DFT-r2SCAN predicts that GaPSr₄ (space group Cmmm) has a total spin moment of 0.33 μB per formula unit.
DFT-r2SCAN gives NiSnZr half-Heusler a total spin moment of 0.00 μB per formula unit.
r²SCAN+U gives BFeO₄Sr (space group P-6) a total spin moment of 0.00 μB per formula unit.
DFT-HSE06 predicts that LaTa7O19 (space group P-6c2) has a total spin moment of 0.00 μB per formula unit.